Calculated properties

rhombohedral calcium hafnium oxide Ca2Hf7O16 (R-3) (window: 120 400) was studied in r²SCAN (remark: with a line 94% as strong at 297 cm⁻¹), where its strongest Raman line between 120 and 400 cm⁻¹ equals 283 cm⁻¹.